Simulation summary

Q: What does r2SCAN with HSE06 band edges give for O-site F in GeSi2O6 (C2/c) (site 8f at 0.11 0.12 0.55)?
A: The zero-phonon energy for hole capture at a centre of charge 0 is 3.94 eV, the relaxation energy for hole capture in charge state 0 is 2.38 eV, the average phonon energy ⟨ħω⟩ for hole trapping at a defect of charge 0 is 56 meV, the lower limit of the Huang-Rhys parameter for hole capture at q = 0 is 42.3, the crossing-point barrier for nonradiative multiphonon hole capture by the center in charge state 0 is 0.26 eV and the Eem (radiative h⁺ capture, initial charge 0) is 1.56 eV.

Q: What does r2SCAN+rVV10 give for Rb2AgVSe4 (Ibam)?
A: The modulus of rigidity is 11 GPa and the Young's modulus is 29 GPa.